DFT results

Nb2AsO6F (Imma) by DFT-r2SCAN => crystal density 4.51 g cm⁻³, energy relative to competing phases 327 meV per atom, cohesive energy E_c 5.58 eV per atom
In₅AlP₅Sb (P3m1), Va(Al)×, supercell size: 48 atoms by DFT-HSE06 (remark: doubtful: the moment doesn't fit the electron count, so bands are partly filled on this k-mesh) => calculated max. energy gap near E_F 0.244 eV, calculated energy gap between occupied and unoccupied states 0.000 eV, total spin moment per cell 2 μ_B, maximum atom-resolved spin moment 0.382 μ_B
ThCr2Si2-type TbIr₂Si₂ by DFT-r2SCAN => 450 nm reflectance 44 %, 550 nm reflectance 45 %, 633 nm reflectance 51 %, 650 nm reflectance 52 %
film of MoSi₂(101) on La₂O₂Te(101) by r²SCAN+rVV10 with HSE06 band edges (remark: this method failed a lab check: a barrier's change between two metals on one substrate) => E_c − E_F at the interface 2.67 eV, E_F − E_v at the interface -0.0493 eV
4H-silicon carbide (P6₃mc), Liᵢ by DFT-HSE06 => (+/0) charge transition level below the CBM 0.05 eV
ordered Mg₀.₅Hg₀.₂₅Zn₀.₂₅Se (I4̄2m) by r²SCAN+rVV10 and r²SCAN => maximum longitudinal piezoelectric modulus e 0.26 C/m², maximum d_33 over all directions 4.9 pC/N, highest shear-mode piezoelectric charge coefficient 9.1 pC/N, magnitude of the piezoelectric charge constant under hydrostatic pressure 0.0 pC/N, largest longitudinal piezoelectric voltage constant 54.4 mV m/N, square of the maximum thickness-mode electromechanical coupling factor 0.8 %
ordered Cd₀.₂Hg₀.₄Zn₀.₄Se (R3m), R3m atomic arrangement with 0% mixed pairs by DFT-r2SCAN => unit cell dimension a 4.210 Å, c-axis length 52.08 Å, crystal density 6.475 g cm⁻³, mean nearest-neighbour (NN) spacing 2.551 Å
D019 WIr₃ (P6₃/mmc) by PBEsol with spin–orbit coupling => a-axis resistivity at room temperature 22 micro-ohm cm, resistivity parallel to c at room temperature 18 micro-ohm cm
Ba₄Ca₂HfO₈ (I4/mmm) by MACE-MPA-0 (machine-learned potential) (remark: doubtful: the cell and its end members may not have kept one structure) => formation energy referenced to the Fm3̄m phases of Ba₆HfO₈ and Ca₆HfO₈ 116.8 meV per atom
KAg₂YCl₆ (R3̄), constrained to the KAg₂BiCl₆ lattice by DFT-PBEsol => frequency of the lowest Γ-point optical mode (negative values denote imaginary frequencies) 30.23 1/cm, average high-frequency dielectric constant 2.948, polarization-averaged long-wavelength refractive index 1.717, Δn (n_e − n_o) -0.224
AgCd2InS4 (I-42m), In vacancy by r²SCAN+rVV10 with HSE06 band edges (remark: further charges may be stable) => number of unpaired electrons (q = +3) 0.00, number of unpaired electrons (q = +2) 1, number of unpaired electrons (q = +1) 0.00, number of unpaired electrons (q = 0) 1, number of unpaired electrons (q = -1) 0.00, number of unpaired electrons (q = -2) 1
MgMn4Be10As10 (C2/m) by MS2 => K_0 87 GPa
PdSiSe₃ (C2/m), hole carriers by r²SCAN with spin–orbit coupling (remark: The undoped crystal's own electrons and holes change the coefficient by 10 μV/K or more up to 10¹⁸ per cm³ at 900 K, and the second set's often at heavier doping and lower temperature too. Those values hang on the gap, and on giving electrons and holes the same relaxation time. r2SCAN usually makes a gap too narrow) => thermopower S with 1e+18 carriers/cm³ at 600 K 736 uV/K, thermopower S with 1e+19 carriers/cm³ at 600 K 538 uV/K, thermopower S with 1e+20 carriers/cm³ at 600 K 344 uV/K, thermopower S with 1e+21 carriers/cm³ at 600 K 171 uV/K
RuSi(110) with a MgF₂(110) overlayer, fit 2 by r²SCAN+rVV10 => interface separation energy 0.560 J m⁻², shortest nearest-neighbour distance across the interface 1.84 Å, interface dipole -0.0825 eV
amorphous Si73Al27 oxide by r²SCAN+rVV10 (remark: a learned potential made the glass) => dielectric constant (electronic part) 2.27, static relative permittivity 4.82
BaMg4Ag2 (R-3m) by DFT-r2SCAN => density of states at the Fermi level 0.48 per eV per atom
diamond cubic silicon, Niᵢ-Ga(Si) complex by DFT-HSE06 => magnetic moment (q = 0) 1 μ_B, magnetic moment (q = -1) 0 μ_B
Ti₆PtAs₂ (P6̄2m) by DFT-r2SCAN => energy width ΔE of the hyperbolic window 0.00 eV, average interband contribution to Im(ε) in the 800–2500 nm range 41
zinc metasilicate ilmenite by DFT-r2SCAN => calculated E_g^dir 4.93 eV
film of MgGeN₂(010) on ZnO(112̄0) by r²SCAN+rVV10 with HSE06 band edges => E_v(film) - E_v(substrate) 0.206 eV, E_c(film) - E_c(substrate) 1.85 eV
C₂₀H₂₄N₂ (P1̄) by r²SCAN+rVV10 => conduction-band density-of-states effective mass 15 m_0, effective density of states for electrons at room temperature 1.4e+21 cm⁻³, energy distance from the lowest conduction band to the next 1.58 eV, hole effective mass 13 m_0, density-of-states mass m_d* for holes 14 m_0, effective density of states in the valence band at room temperature 1.3e+21 cm⁻³
ZrRuZn₂ (Pmmn) by DFT-r2SCAN => V/N 15.6 Å^3/atom
PtTe1.48Se0.52 (P-3m1), random alloy by r²SCAN+rVV10 => average Pt–Te bond length 2.68 Å, average Pt–Se bond length 2.58 Å
Ca₂Al₂Hf₂O₉ (Pbcn), F(O), Wyckoff position 8d at (0.01, 0.23, 0.93) by r²SCAN with HSE06 band edges (remark: further charges may be stable) => ZPL energy for hole capture by the 0 charge state 5.60 eV, relaxation energy for hole capture in charge state 0 1.30 eV, mean phonon energy of the q → q + 1 hole-capture transition with q = 0 68 meV, lower bound on the HR factor for hole capture at charge 0 19.2, classical activation barrier to radiationless hole capture at a centre of charge 0 3.57 eV, free-to-bound emission peak (radiative hole capture, initial q = 0) 4.30 eV